Calculated properties

Compound & Symmetry & Method & Unit cell volume (4 atoms) [Å³] \\
\hline
VCuPd2 & P4/mmm & r²SCAN+SOC & 54.29 \\